DFT results

r2SCAN+D4 gives rhombohedral Ge$_5$Te$_6$ (R$\bar{3}$m) a magnetic moment of 0.00 μB per formula unit.
r2SCAN meta-GGA gives NaMn2AlO4 (I-42m) a magnetic moment of 0.00 μB per formula unit.
r2SCAN meta-GGA gives orthorhombic KNa$_2$AuO$_2$ (Pnnm) a magnetic moment of 0.00 μB per formula unit.
r2SCAN meta-GGA gives monoclinic Rb$_3$EuF$_7$ (Cm) a magnetic moment of 5.00 μB per formula unit.
HSE06+D3(BJ) gives triclinic C$_6$H$_{14}$CuN$_4$O$_{12}$ (P$\bar{1}$) a magnetic moment of 1.00 μB per formula unit.
r2SCAN+U gives monoclinic Ag$_4$CuPd$_3$O$_8$ (C2/m) a magnetic moment of 0.86 μB per formula unit.
r2SCAN meta-GGA gives monoclinic Ca$_2$TiNbO$_6$ (P2$_1$/m) a magnetic moment of 0.00 μB per formula unit.
r2SCAN+rVV10 gives K4MgI6 (Im-3m) a magnetic moment of 0.00 μB per formula unit.
r2SCAN meta-GGA gives Fe5Pt2Ni5 (C2/m) (remark: another spin order may be lower) a magnetic moment of 19.05 μB per formula unit.
DFT (PBE) gives tetragonal scheelite BiVO4 (I41/a) a magnetic moment of 0.00 μB per formula unit.
PBEsol+SOC predicts that hexagonal MoRu$_3$Co$_2$ (P$\bar{6}$m2) (remark: another spin order may be lower) has a magnetic moment of 2.47 μB per formula unit.
r2SCAN+U gives tetragonal BaSr$_3$Mo$_4$O$_{12}$ (P4/nmm) a magnetic moment of 0.00 μB per formula unit.
vdW-DF3-opt2 gives B2 YRh (Pm$\bar{3}$m) a magnetic moment of 0.00 μB per formula unit.
r2SCAN meta-GGA predicts that tetragonal TiNbO$_4$ (I4$_1$md) has a magnetic moment of 1.00 μB per formula unit.
r2SCAN+rVV10 predicts that orthorhombic Li$_5$AuAs$_2$ (Pmma) has a magnetic moment of 0.00 μB per formula unit.
r2SCAN meta-GGA gives tetragonal KCo$_2$Sb$_2$ (I4/mmm) a magnetic moment of 0.00 μB per formula unit.